Computed values

Li4IrO4 (C2/m)
functional: PBEsol
remark: not the ground state
softest optical mode frequency at q = 0 (negative if unstable): -141.2 cm-1

Cs2Ni4Se3S (Amm2)
functional: SevenNet-l3i5 (machine-learned potential)
remark: doubtful: it relaxed to a cell whose proportions differ from the given one's by over 8%
softest optical mode frequency at q = 0 (negative if unstable): 48.72 cm-1

orthorhombic cesium lead tribromide (Pnma), -1.6% axial strain in the [010] direction
functional: PBEsol
softest optical mode frequency at q = 0 (negative if unstable): 18.64 cm-1
ε∞ (isotropic average): 4.096
orientationally averaged refractive index in the long-wavelength limit: 2.024

rhombohedral Nb3Co4Zn (R-3m)
functional: MACE-MPA-0 (machine-learned potential)
softest optical mode frequency at q = 0 (negative if unstable): 47.47 cm-1

YCuIn (C2/m)
functional: PBEsol
softest optical mode frequency at q = 0 (negative if unstable): 76.67 cm-1
EPC constant λ: 0.403
mean free path le of conduction electrons at 300 K: 5.304 nm

Hf2CrMn2Fe (C2/m)
functional: MACE-MPA-0 (machine-learned potential)
softest optical mode frequency at q = 0 (negative if unstable): 121.5 cm-1

rhombohedral BaCaPtGa (R3m)
functional: PBEsol
softest optical mode frequency at q = 0 (negative if unstable): 60.20 cm-1
phonon-limited in-plane resistivity ρab at 300 K: 54.65 micro-ohm cm
c-axis resistivity due to electron-phonon scattering at 300 K: 94.71 micro-ohm cm
EPC constant λ: 0.537
mean free path le of conduction electrons at 300 K: 3.365 nm

rhombohedral Mg2Cd2HgTe5 (R3m)
functional: PBEsol
softest optical mode frequency at q = 0 (negative if unstable): 17.60 cm-1
phonon thermal conductivity κph in the plane normal to c at 300 K: 2.737 W/m-K